B₂CaO₆Zr (R3̄) by r2SCAN => net magnetic moment 0.00 μB/formula unit
Ba₂CrO₅STa (I4mm) by PBEsol (remark: not the ground state) => net magnetic moment 3.0 μB/formula unit
LiAlB4C4 (P63mc) by r2SCAN => net magnetic moment 0.00 μB/formula unit
H₆MnNa₃ (R3̄) by revTPSS (remark: another spin order may be lower) => net magnetic moment 2.0 μB/formula unit
CrInNbO₇ (P1̄) by r2SCAN+rVV10 => net magnetic moment 0.00 μB/formula unit
U2PtC2 (I4/mmm) by LDA => net magnetic moment 2.09 μB/formula unit
EuPd₂Si₂ (I4/mmm) by HSEsol (remark: in its own antiferromagnetic order) => net magnetic moment 0.00 μB/formula unit
Na2ZnSn5 (C2) by r2SCAN => net magnetic moment 0.00 μB/formula unit
Cr₇S₆Se₃Zn₂ (P3̄1m) by r2SCAN+U => net magnetic moment 28.00 μB/formula unit
Na₂Ni₃ (C2/m) by PBEsol (remark: another spin order may be lower) => net magnetic moment 1.07 μB/formula unit
Co₃Zn (Pm3̄m) by r2SCAN => net magnetic moment 5.26 μB/formula unit
CeNa₂Se₃ (Cmmm) by r2SCAN+rVV10 => net magnetic moment 0.00 μB/formula unit
NiOs₂RhTa₂ (Pmma) by PBEsol => net magnetic moment 0.00 μB/formula unit
MnRh₂W (I4/mmm) by r2SCAN => net magnetic moment 0.00 μB/formula unit
As₆Bi₁₆GdScTe₁₈ (P1) by r2SCAN+rVV10 (remark: the magnetic order is undecided) => net magnetic moment 7.00 μB/formula unit
delafossite CuO₂Sc (R3̄m) by r2SCAN+U+rVV10 => net magnetic moment 0.00 μB/formula unit